{"compound": "CuPO₄", "space_group": "Pnma", "method": "r2SCAN meta-GGA", "remark": "elastically unstable", "theoretical density [g/cm³]": 3.39}
{"compound": "YFe₃Al₉", "space_group": "C2/m", "method": "r²SCAN with spin–orbit coupling", "net spin magnetization [T]": 0.29}
{"compound": "CuInSb₂Se₅", "space_group": "Cmc2₁", "method": "r²SCAN+rVV10", "ΔE_hull [meV atom⁻¹]": 62, "atomisation energy per atom [eV per atom]": 3.21, "theoretical density [g/cm³]": 6.06, "E_form (SOC) [eV per atom]": -0.333}
{"compound": "Sr9Nb7O24", "space_group": "R-3", "system": "double counting: following, bands: pbesol, kelvin: 600", "method": "PBEsol+DMFT at 600 K, paramagnetic", "gap in the paramagnetic DMFT spectral function [eV]": 0.0, "DMFT mass enhancement": 1.40, "DMFT-calculated electronic heat capacity coefficient per f.u. [mJ/(mol K²)]": 33.6, "maximum persistent local moment μ_loc (one Cartesian component, paramagnetic DMFT) [μB]": 0.30, "largest DMFT instantaneous on-site magnetic moment (z component) [μB]": 1.49}
{"compound": "Mn₂FeF₆", "space_group": "P4₂/mnm", "method": "r²SCAN+U", "root mean square atomic displacement (Mn, ∥ c, 298 K) [Å]": 0.084, "rms displacement of Mn perpendicular to c at 298 K [Å]": 0.097, "root mean square atomic displacement (Fe, ∥ c, 298 K) [Å]": 0.080, "rms displacement of Fe perpendicular to c at 298 K [Å]": 0.091, "root mean square atomic displacement (F, ∥ c, 298 K) [Å]": 0.102, "rms displacement of F perpendicular to c at 298 K [Å]": 0.128}
{"compound": "FrRbTiSe₃", "space_group": "C2/m", "method": "r²SCAN+rVV10", "Fr-site Vzz [×10²¹ V/m²]": 6.66, "asymmetry parameter η of the Fr EFG tensor": 0.61, "Rb-site Vzz [×10²¹ V/m²]": -2.15, "asymmetry parameter η of the Rb EFG tensor": 0.32, "magnitude of CQ(Rb) [MHz]": 6.96, "frequency of the uppermost Rb NQR line [MHz]": 3.54}
{"compound": "BaAu₄Si₂", "space_group": "Cmmm", "method": "r2SCAN meta-GGA", "modulus of rigidity (G) [GPa]": 33.0, "Young's modulus of elasticity [GPa]": 86.8, "Poisson ratio (ν)": 0.31, "theoretical density [g/cm³]": 11.4, "hydrostatic bulk modulus [GPa]": 76.9, "elastic anisotropy (universal index)": 0.78}
{"compound": "RbK₂AuO₂", "space_group": "Pnnm", "method": "r2SCAN meta-GGA", "C44 [GPa]": 16.2, "C55 [GPa]": 13.7, "C66 [GPa]": 28.6}
{"compound": "BaYAgTe₃", "space_group": "Cmcm", "method": "HSE06+D3", "formation energy per atom [eV per atom]": -1.52}
{"compound": "IrTaO4", "space_group": "I41md", "system": "electrons", "method": "r²SCAN with spin–orbit coupling", "remark": "The undoped crystal's own electrons and holes change the coefficient by 10 μV/K or more up to 10¹⁸ per cm³ at 900 K, and the second set's often at heavier doping and lower temperature too. Those values hang on the gap, and on giving electrons and holes the same relaxation time. r2SCAN usually makes a gap too narrow. HSE06 gives these bands a gap of 2.34 eV", "maximum S²σ/τ at 300 K [×10¹⁰ W/(m K² s)]": 12, "maximum S²σ/τ at 600 K [×10¹⁰ W/(m K² s)]": 31, "maximum S²σ/τ at 900 K [×10¹⁰ W/(m K² s)]": 42}
{"compound": "Ti4Pd3Pt", "space_group": "Pmmm", "method": "r2SCAN meta-GGA", "absolute local spin moment on Ti including SOC [μB]": 0.59, "total spin magnetic moment with spin-orbit coupling [μB per formula unit]": 3.11}
{"compound": "I41/amd Zr9S2(001) on Pca21 ZrO2(100)", "method": "r²SCAN+rVV10 with HSE06 band edges", "remark": "this method failed a lab check: a barrier's change between two metals on one substrate", "n-type Schottky barrier height [eV]": 1.29, "p-type Schottky barrier height [eV]": 4.21}
{"compound": "La4Pb3", "space_group": "R-3", "method": "PET-MAD-S 1.6 (machine-learned potential)", "B0 [GPa]": 46}
{"compound": "Y₂Ir₄CuP₃", "space_group": "P-4m2", "method": "r2SCAN meta-GGA", "bulk resistivity times mean free path along the axis where the product is largest [×10⁻¹⁶ Ω m²]": 47.1}
{"compound": "Ta₄CuAg₂", "space_group": "Cmmm", "method": "r2SCAN meta-GGA", "theoretical density [g/cm³]": 14.23, "mean nearest-neighbor separation [Å]": 2.605, "lattice parameter a [Å]": 5.140, "lattice parameter b [Å]": 8.822, "unit cell dimension c [Å]": 5.163, "avg. NN distance at the Ag site (12 neighbors) [Å]": 2.814}
{"compound": "Na3WO4Cl", "space_group": "P4/nmm", "system": "on the r2SCAN structure", "method": "HSE06 with spin-orbit coupling", "computed Eg [eV]": 6.26}